Calculated properties

formula & system & functional & remark & dopant segregation energy, C49-TiSi$_2$ bulk to interface [eV] \\
\hline
C49-TiSi$_2$(021)/Si(110):N_Si, interface site & 1.19×10¹⁴ per cm² & HSE06 & another sort of site lies lower; the contact is strongly strained; the reference site may not be converged; a lone dopant may differ; an idealized interface; the same calculation in r2SCAN failed its lab check & -2.08 \\